Simulation summary

| crystal | space group | case | theory | remark | result |
|---|---|---|---|---|---|
| Au₃Bi₄Y₃ | I4̄3d | Y_Au, under the most favorable growth conditions for the defect | r2SCAN+rVV10 with HSE06 band edges | - | formation energy with the Fermi level at midgap 4.25 eV |
| Co3CdN | Pm-3m | (111) surface, ending in half a plane of N over Co3Cd | r2SCAN | - | surface energy 1.54 J/m^2 |
| B₃In₂P₅ | Imm2 | using the Ga₂B₃P₅ cell parameters | LDA | - | DOS within ~0.2 eV of EF 0.065 states/eV per atom |
| Cl₆KPb₂ | P4₂/mnm | - | r2SCAN+rVV10 | - | R(450 nm) 9 %; R(550 nm) 10 %; R(633 nm) 11 %; R(650 nm) 11 % |
| LaMg2Ni2 | I4/mmm | - | r2SCAN | - | unscreened free-electron (Drude) plasma energy 4.49 eV; lowest of the three principal unscreened plasma energies 4.42 eV; lowest-energy plasmon 11.63 eV; quasi-static Q_LSPR (−ε1/ε2) at 633 nm 0.34; solar energy absorption of an opaque layer 34 %; daylight transmittance of a 10 nm film 23 % |
| CaLaPd | P2₁/c | - | r2SCAN | - | plasma frequency 2.44 eV; root-mean-square Fermi velocity 2.91 ×10⁵ m/s; product of resistivity and mean free path 25.3 ×10⁻¹⁶ Ω m²; plasma frequency along the direction where it is lowest 2.25 eV; maximum Drude plasma frequency 2.56 eV; electrical resistivity times electron mean free path (ρ·λ) for transport along the best axis 23.5 ×10⁻¹⁶ Ω m² |
| BaP3 | C2/m | - | r2SCAN + spin-orbit coupling | The undoped crystal's own electrons and holes change the coefficient by 10 μV/K or more up to 10¹⁸ per cm³ at 600 K and up to 10¹⁹ at 900 K, and the second set's often at heavier doping and lower temperature too. Those values, of which some even have their sign reversed, hang on the gap, and on giving electrons and holes the same relaxation time. r2SCAN usually makes a gap too narrow. HSE06 gives these bands a gap of 1.16 eV | undoped electrical conductivity over relaxation time at 600 K 0.0049 ×10¹⁸ per Ω m s; undoped electrical conductivity over relaxation time at 900 K 0.11 ×10¹⁸ per Ω m s |
| AsBLaRh₃ | Cmcm | - | r2SCAN | - | absorption cross section per particle volume (C_abs/V) for a small sphere immersed in water, 400 to 700 nm 13 μm²/μm³; absorption cross section per particle volume (C_abs/V) for a small sphere immersed in water, 700 to 1350 nm 4.9 μm²/μm³ |
| Bi₅Se₁₂Ti₂ | C2/m | - | PBEsol | - | volume 26.5 Å3/atom |
| MoS₈V₄ | P6₃/mmc | - | r2SCAN | - | first moment of the normalized vanadium partial phonon density of states 277 cm-1; first moment of the normalized molybdenum partial phonon density of states 171 cm-1; first moment of the normalized sulfur partial phonon density of states 296 cm-1 |
| HfMg₂N₄Ti | P2/m | - | r2SCAN | - | elastic constant C11 483 GPa; elastic constant C12 102 GPa; elastic constant C13 69.9 GPa; elastic constant C22 479 GPa; elastic constant C23 71.0 GPa; elastic constant C33 411 GPa |
| CsPdF6 | R-3m | - | r2SCAN | - | μ_0M_s 0.081 T; spin polarisation P(EF) -100 % |
| Au₂CaGaMg | I4̄m2 | - | r2SCAN | - | volume 21.1 Å3/atom |
| IrSe₃Y₄ | Cmmm | - | r2SCAN | - | G 40.9 GPa; tensile modulus 103 GPa; transverse contraction ratio 0.26; calculated density 6.62 g/cm³; K 71.3 GPa; elastic anisotropy index Aᵁ 0.55 |
| In₂Ni₂Zn | P3̄m1 | - | r2SCAN | - | enthalpy of formation -0.21 eV/atom |
| GaNiPt₃ | Cmcm | - | r2SCAN | - | modulus of the gallium nuclear quadrupole coupling e²Qq/h 8.74 MHz; highest nuclear quadrupole resonance frequency of gallium 4.52 MHz |